{"compound": "SrAgZnSi2", "space_group": "I-4m2", "method": "r2SCAN meta-GGA", "EFG V_zz (Zn) [×10²¹ V/m²]": -2.78, "Zn-site field-gradient asymmetry parameter": 0.00, "magnitude of e²qQ/h at the Zn site [MHz]": 8.21, "highest nuclear quadrupole resonance frequency of zinc [MHz]": 2.46, "EFG V_zz (Si) [×10²¹ V/m²]": 0.96, "Si-site field-gradient asymmetry parameter": 0.69}
{"compound": "Ti4Cr2C3P3", "space_group": "C2/c", "method": "r2SCAN meta-GGA", "EFG V_zz (Cr) [×10²¹ V/m²]": -1.28, "Cr-site field-gradient asymmetry parameter": 0.86, "magnitude of e²qQ/h at the Cr site [MHz]": 4.64, "highest nuclear quadrupole resonance frequency of chromium [MHz]": 2.59}
{"compound": "ThCr2Si2-type LaNi2As2", "method": "r2SCAN meta-GGA", "EFG V_zz (La) [×10²¹ V/m²]": -1.07, "La-site field-gradient asymmetry parameter": 0.00, "magnitude of e²qQ/h at the La site [MHz]": 5.34, "highest nuclear quadrupole resonance frequency of lanthanum [MHz]": 1.14, "EFG V_zz (Ni) [×10²¹ V/m²]": 1.52, "Ni-site field-gradient asymmetry parameter": 0.00}
{"compound": "Sc3Ir2Ga3", "space_group": "P-62m", "method": "r2SCAN meta-GGA", "EFG V_zz (Sc) [×10²¹ V/m²]": 4.71, "Sc-site field-gradient asymmetry parameter": 0.06, "magnitude of e²qQ/h at the Sc site [MHz]": 25.1, "highest nuclear quadrupole resonance frequency of scandium [MHz]": 5.37, "EFG V_zz (Ga) [×10²¹ V/m²]": -6.44, "Ga-site field-gradient asymmetry parameter": 0.76}
{"compound": "LaTeBr", "space_group": "Pnma, no. 62", "method": "r2SCAN+rVV10", "EFG V_zz (Br) [×10²¹ V/m²]": 8.62, "Br-site field-gradient asymmetry parameter": 0.23, "magnitude of e²qQ/h at the Br site [MHz]": 64.4, "highest nuclear quadrupole resonance frequency of bromine [MHz]": 32.5}
{"compound": "TaNb2Sn intermetallic", "space_group": "P4/mmm, no. 123", "method": "r2SCAN meta-GGA", "EFG V_zz (Ta) [×10²¹ V/m²]": 23.5, "Ta-site field-gradient asymmetry parameter": 0.00, "magnitude of e²qQ/h at the Ta site [MHz]": 1800, "highest nuclear quadrupole resonance frequency of tantalum [MHz]": 386, "EFG V_zz (Nb) [×10²¹ V/m²]": -6.34, "Nb-site field-gradient asymmetry parameter": 0.00}
{"compound": "Cr5Ir6Si (chromium iridium silicide)", "space_group": "Immm, no. 71", "method": "r2SCAN meta-GGA", "EFG V_zz (Si) [×10²¹ V/m²]": 0.91, "Si-site field-gradient asymmetry parameter": 0.52}
{"compound": "Nb2Pd4Au3 intermetallic", "space_group": "C2/m, no. 12", "method": "r2SCAN meta-GGA", "EFG V_zz (Nb) [×10²¹ V/m²]": -2.52, "Nb-site field-gradient asymmetry parameter": 0.59, "magnitude of e²qQ/h at the Nb site [MHz]": 19.5, "highest nuclear quadrupole resonance frequency of niobium [MHz]": 3.15}
{"compound": "NaLi3Rh2O6 (sodium lithium rhodium oxide)", "space_group": "C2/m, no. 12", "method": "r2SCAN meta-GGA", "EFG V_zz (Na) [×10²¹ V/m²]": -0.53, "Na-site field-gradient asymmetry parameter": 0.71, "magnitude of e²qQ/h at the Na site [MHz]": 1.34, "highest nuclear quadrupole resonance frequency of sodium [MHz]": 0.727, "EFG V_zz (Rh) [×10²¹ V/m²]": -10.9, "Rh-site field-gradient asymmetry parameter": 0.28}
{"compound": "La2CdCl8 (lanthanum cadmium chloride)", "space_group": "C2/m, no. 12", "method": "r2SCAN+rVV10", "EFG V_zz (La) [×10²¹ V/m²]": -8.04, "La-site field-gradient asymmetry parameter": 0.46, "magnitude of e²qQ/h at the La site [MHz]": 40.0, "highest nuclear quadrupole resonance frequency of lanthanum [MHz]": 8.40, "EFG V_zz (Cd) [×10²¹ V/m²]": 4.76, "Cd-site field-gradient asymmetry parameter": 0.55}
{"compound": "VFe4Pt5 intermetallic", "space_group": "P4/mmm, no. 123", "method": "r2SCAN meta-GGA", "EFG V_zz (V) [×10²¹ V/m²]": 1.74, "V-site field-gradient asymmetry parameter": 0.00, "magnitude of e²qQ/h at the V site [MHz]": 2.18, "highest nuclear quadrupole resonance frequency of vanadium [MHz]": 0.468}
{"compound": "RhTi3Te6", "space_group": "R-3", "method": "r2SCAN meta-GGA", "EFG V_zz (Rh) [×10²¹ V/m²]": -0.16, "Rh-site field-gradient asymmetry parameter": 0.00, "EFG V_zz (Te) [×10²¹ V/m²]": 16.4, "Te-site field-gradient asymmetry parameter": 0.05}
{"compound": "Ag4CoF7", "space_group": "P-1", "method": "r2SCAN+U", "EFG V_zz (Co) [×10²¹ V/m²]": 17.4, "Co-site field-gradient asymmetry parameter": 0.44, "magnitude of e²qQ/h at the Co site [MHz]": 177, "highest nuclear quadrupole resonance frequency of cobalt [MHz]": 37.1}
{"compound": "C5H6ClN3O", "space_group": "P21/c, no. 14", "method": "r2SCAN+rVV10", "EFG V_zz (O) [×10²¹ V/m²]": 16.7, "O-site field-gradient asymmetry parameter": 0.58, "magnitude of e²qQ/h at the O site [MHz]": 10.3, "highest nuclear quadrupole resonance frequency of oxygen [MHz]": 2.93, "EFG V_zz (Cl) [×10²¹ V/m²]": 33.5, "Cl-site field-gradient asymmetry parameter": 0.13}
{"compound": "Y2Cu2In3 intermetallic", "space_group": "C2/m, no. 12", "method": "r2SCAN meta-GGA", "EFG V_zz (Y) [×10²¹ V/m²]": 1.88, "Y-site field-gradient asymmetry parameter": 0.38, "EFG V_zz (Cu) [×10²¹ V/m²]": 2.19, "Cu-site field-gradient asymmetry parameter": 0.78, "magnitude of e²qQ/h at the Cu site [MHz]": 11.7, "highest nuclear quadrupole resonance frequency of copper [MHz]": 6.39}
{"compound": "BaPdPt2In4", "space_group": "R-3m", "method": "r2SCAN meta-GGA", "EFG V_zz (Ba) [×10²¹ V/m²]": 1.39, "Ba-site field-gradient asymmetry parameter": 0.00, "magnitude of e²qQ/h at the Ba site [MHz]": 7.92, "highest nuclear quadrupole resonance frequency of barium [MHz]": 3.96, "Pd-site field-gradient asymmetry parameter": 0.00}
{"compound": "In5SnBi intermetallic", "space_group": "P4/mmm, no. 123", "method": "r2SCAN meta-GGA", "EFG V_zz (Sn) [×10²¹ V/m²]": 5.90, "Sn-site field-gradient asymmetry parameter": 0.00, "EFG V_zz (Bi) [×10²¹ V/m²]": 26.0, "Bi-site field-gradient asymmetry parameter": 0.00, "magnitude of e²qQ/h at the Bi site [MHz]": 265, "highest nuclear quadrupole resonance frequency of bismuth [MHz]": 44.2}
{"compound": "C4H7InO5", "space_group": "Cmcm", "method": "r2SCAN+rVV10", "EFG V_zz (In) [×10²¹ V/m²]": -7.54, "In-site field-gradient asymmetry parameter": 0.18, "magnitude of e²qQ/h at the In site [MHz]": 141, "highest nuclear quadrupole resonance frequency of indium [MHz]": 23.4}
{"compound": "Sr5Ag5Zn2", "space_group": "C2/m", "method": "r2SCAN meta-GGA", "EFG V_zz (Zn) [×10²¹ V/m²]": 4.81, "Zn-site field-gradient asymmetry parameter": 0.13, "magnitude of e²qQ/h at the Zn site [MHz]": 14.2, "highest nuclear quadrupole resonance frequency of zinc [MHz]": 4.24}
{"compound": "BaAcGa3O7 (barium actinium gallium oxide)", "space_group": "Cmm2, no. 35", "method": "r2SCAN meta-GGA", "EFG V_zz (Ba) [×10²¹ V/m²]": -11.5, "Ba-site field-gradient asymmetry parameter": 0.16, "magnitude of e²qQ/h at the Ba site [MHz]": 65.6, "highest nuclear quadrupole resonance frequency of barium [MHz]": 33.0, "EFG V_zz (Ac) [×10²¹ V/m²]": -42.5, "Ac-site field-gradient asymmetry parameter": 0.34}
{"compound": "Ba2PdAl3 intermetallic", "space_group": "P63/mmc, no. 194", "method": "r2SCAN meta-GGA", "EFG V_zz (Ba) [×10²¹ V/m²]": 5.23, "Ba-site field-gradient asymmetry parameter": 0.00, "magnitude of e²qQ/h at the Ba site [MHz]": 29.9, "highest nuclear quadrupole resonance frequency of barium [MHz]": 14.9, "EFG V_zz (Pd) [×10²¹ V/m²]": -5.20, "Pd-site field-gradient asymmetry parameter": 0.00}
{"compound": "La2AgSi (lanthanum silver silicide)", "space_group": "P21/m, no. 11", "method": "r2SCAN meta-GGA", "EFG V_zz (Ag) [×10²¹ V/m²]": 17.6, "Ag-site field-gradient asymmetry parameter": 0.14, "EFG V_zz (Si) [×10²¹ V/m²]": -0.94, "Si-site field-gradient asymmetry parameter": 0.45}
{"compound": "Fr3MnF6", "space_group": "I4/mmm", "method": "r2SCAN+U", "EFG V_zz (Mn) [×10²¹ V/m²]": -8.74, "Mn-site field-gradient asymmetry parameter": 0.00, "magnitude of e²qQ/h at the Mn site [MHz]": 69.7, "highest nuclear quadrupole resonance frequency of manganese [MHz]": 20.9}
{"compound": "Zr5CuAl2", "space_group": "Pbam", "method": "r2SCAN meta-GGA", "EFG V_zz (Cu) [×10²¹ V/m²]": 2.24, "Cu-site field-gradient asymmetry parameter": 0.19, "magnitude of e²qQ/h at the Cu site [MHz]": 11.9, "highest nuclear quadrupole resonance frequency of copper [MHz]": 5.99, "EFG V_zz (Al) [×10²¹ V/m²]": 1.04, "Al-site field-gradient asymmetry parameter": 0.02}
{"compound": "CsNaRuCl6 (cesium sodium ruthenium chloride)", "space_group": "C2, no. 5", "method": "r2SCAN+rVV10", "EFG V_zz (Cs) [×10²¹ V/m²]": -5.97, "Cs-site field-gradient asymmetry parameter": 0.40, "magnitude of e²qQ/h at the Cs site [MHz]": 0.495, "highest nuclear quadrupole resonance frequency of cesium [MHz]": 0.104, "EFG V_zz (Na) [×10²¹ V/m²]": -0.50, "Na-site field-gradient asymmetry parameter": 0.74}
{"compound": "Y6Ge2PS3", "space_group": "C2/m, no. 12", "method": "r2SCAN meta-GGA", "EFG V_zz (Ge) [×10²¹ V/m²]": 0.55, "Ge-site field-gradient asymmetry parameter": 0.39, "magnitude of e²qQ/h at the Ge site [MHz]": 2.59, "highest nuclear quadrupole resonance frequency of germanium [MHz]": 0.426, "EFG V_zz (P) [×10²¹ V/m²]": 0.88, "P-site field-gradient asymmetry parameter": 0.74}
{"compound": "Na3In3GeO8", "space_group": "R-3m, no. 166", "method": "r2SCAN meta-GGA", "EFG V_zz (Na) [×10²¹ V/m²]": -0.98, "Na-site field-gradient asymmetry parameter": 0.11, "magnitude of e²qQ/h at the Na site [MHz]": 2.45, "highest nuclear quadrupole resonance frequency of sodium [MHz]": 1.23, "EFG V_zz (In) [×10²¹ V/m²]": 9.46, "In-site field-gradient asymmetry parameter": 0.06}
{"compound": "C10H10Cl2N2O", "space_group": "P-1, no. 2", "method": "r2SCAN+rVV10", "EFG V_zz (O) [×10²¹ V/m²]": -13.9, "O-site field-gradient asymmetry parameter": 0.37, "magnitude of e²qQ/h at the O site [MHz]": 8.62, "highest nuclear quadrupole resonance frequency of oxygen [MHz]": 2.52}
{"compound": "Ba8RhP3Cl4", "space_group": "R-3m", "method": "r2SCAN+rVV10", "EFG V_zz (Rh) [×10²¹ V/m²]": 0.00, "EFG V_zz (P) [×10²¹ V/m²]": 1.58, "P-site field-gradient asymmetry parameter": 0.05}
{"compound": "VAl", "space_group": "P21/m", "method": "r2SCAN meta-GGA", "EFG V_zz (V) [×10²¹ V/m²]": 3.63, "V-site field-gradient asymmetry parameter": 0.69, "magnitude of e²qQ/h at the V site [MHz]": 4.57, "highest nuclear quadrupole resonance frequency of vanadium [MHz]": 0.930, "EFG V_zz (Al) [×10²¹ V/m²]": 1.11, "Al-site field-gradient asymmetry parameter": 0.71}
{"compound": "Sn2Ta2O7", "space_group": "Fd-3m", "method": "r2SCAN meta-GGA", "EFG V_zz (Sn) [×10²¹ V/m²]": -24.9, "Sn-site field-gradient asymmetry parameter": 0.00, "EFG V_zz (Ta) [×10²¹ V/m²]": -2.34, "Ta-site field-gradient asymmetry parameter": 0.00, "magnitude of e²qQ/h at the Ta site [MHz]": 179, "highest nuclear quadrupole resonance frequency of tantalum [MHz]": 38.4}
{"compound": "Cu6Zn3Ge (copper zinc germanide)", "space_group": "P21/m, no. 11", "method": "r2SCAN meta-GGA", "EFG V_zz (Ge) [×10²¹ V/m²]": 2.41, "Ge-site field-gradient asymmetry parameter": 0.64, "magnitude of e²qQ/h at the Ge site [MHz]": 11.4, "highest nuclear quadrupole resonance frequency of germanium [MHz]": 1.84}